DFT results

[r2SCAN meta-GGA] MgZrGa₂ [P4/mmm, tetragonal], (111) slab: non-dissociative NH₃ adsorption energy with the r2SCAN functional = -0.87 eV